First-principles data

- Cs1 F5 Hf1 [P4/mmm]: r²SCAN total spin moment 0.00 μB per formula unit
- Mn2MoSeTe5 [Cm]: r2SCAN+rVV10 (remark: doubtful; another spin order may be lower) total spin moment 4.88 μB per formula unit
- Mn1 Pt1 Se4 [C2/m]: r2SCAN+rVV10 (remark: other calculations of this phase find no net moment) total spin moment 3.08 μB per formula unit
- SrGe26Te27 [Fm-3m]: HSEsol total spin moment 0.00 μB per formula unit
- H4 Mn1 Sc1 [P4/mmm]: r²SCAN total spin moment 0.00 μB per formula unit
- BaS2O7 (barium pyrosulfate) [P-1]: r²SCAN total spin moment 0.00 μB per formula unit
- Ni1 Si3 Y1 [Cmmm]: r²SCAN total spin moment 0.00 μB per formula unit
- Ba2 Bi1 Mg1 O6 [Fm-3m]: r²SCAN total spin moment 1.0 μB per formula unit